formula; space group; method; result
S2 Zr1; P2₁/m; r²SCAN+rVV10; conventional cell volume (Z = 4) 236.6 Å³
Ge1 Si1 Ti1; Fdd2; PBEsol; conventional cell volume (Z = 8) 352.0 Å³